Compound  Symmetry  Method  Remark  Result
orthoferrite FeO₃Sm  -  PBEsol  in its own antiferromagnetic order; 4f moments left out  magnetic moment 0.00 μB per formula unit
LiPt  P-6m2  r2SCAN+rVV10  -  total spin moment per formula unit 0.00 μB
Ag2AuGe  Pmmn  r²SCAN  -  total magnetic moment 0.00 μB per formula unit
CeO₆Sr₂Tc  P2₁/c  r²SCAN  -  magnetic moment per formula unit 0.00 μB
CaGe₃Pt  I4mm  r²SCAN  -  net magnetic moment per formula unit 0.00 μB
Be3CoO4  I-42m  r²SCAN  other calculations of this phase find no net moment  net moment per formula unit 3.00 μB
Al₄HfTiZn₂  P4/mmm  r²SCAN  -  total magnetic moment 0.00 μB/formula unit
Pt5Hg2Al  P4/mmm  r²SCAN  -  total spin moment 0.00 μB/formula unit
AlMn₆Si  P4/mmm  r²SCAN  -  total magnetic moment 3.03 μB/formula unit
Cu₂SeSnTe₃Zn  Cm  HSE06  -  magnetic moment 0.00 μB per formula unit
CrN₃Rb₃  Cmcm  r²SCAN  -  magnetic moment per formula unit 0.00 μB
Bi₃NSr₅  I4/mcm  r2SCAN+rVV10  -  net moment 0.00 μB/formula unit
AlLa₂O₆Ru  R-3  PBE  other calculations of this phase find no net moment  net magnetic moment 1.00 μB per formula unit
Dy₃Pt₂RuSn₃  P-62m  r²SCAN  4f moments left out  total magnetic moment 0.00 μB per formula unit
O₆Sc₃Ti  Ia-3  r²SCAN  the magnetic order is undecided  total magnetic moment 1.0 μB per formula unit
CsHf₃N₅Zr  Pm  r2SCAN+rVV10  -  total spin moment 0.00 μB per formula unit
GaMnV₃  C2/m  r²SCAN  -  net moment 0.00 μB per formula unit
ullmannite-type IrSbSe  -  r2SCAN+rVV10  -  total magnetic moment 0.00 μB per formula unit
Co₃H₈O₁₂P₂  P2₁/c  HSE06  another spin order may be lower  net moment 9.0 μB per formula unit
Au₂GaMn  Fm-3m  HSE06  another spin order may be lower  total magnetic moment 4.44 μB per formula unit
FrEuMo2O8  P-3m1  r2SCAN+U  -  net moment 6.0 μB per formula unit
B₂₄KSc₁₅  P-62m  r2SCAN+rVV10  -  magnetic moment 0.00 μB per formula unit
Br₆GeRb₂  Fm-3m  r²SCAN  -  net moment 0.00 μB/formula unit
CeRh₆Si₄  P-6m2  PBE  -  net magnetic moment per formula unit 0.00 μB
tetrataenite (FeNi)  -  LDA  -  total magnetic moment 3.25 μB/formula unit
IrRuSc₂  Fm-3m  r²SCAN  -  net magnetic moment 0.00 μB/formula unit
K2B2S7  C2/c  r²SCAN  -  net magnetic moment 0.00 μB per formula unit
hematite (Fe₂O₃)  -  HSE06  -  total spin moment 0.00 μB/formula unit
AsKNiO₄  R-3  r2SCAN+U  -  magnetic moment 0.00 μB per formula unit
CsCl-type AlY  -  r²SCAN  -  magnetic moment 0.00 μB per formula unit
O₂Si  C2/m  r2SCAN+rVV10  -  net magnetic moment 0.00 μB/formula unit
shandite-type Pd₃S₂Tl₂  -  r2SCAN+rVV10  -  net magnetic moment 0.00 μB per formula unit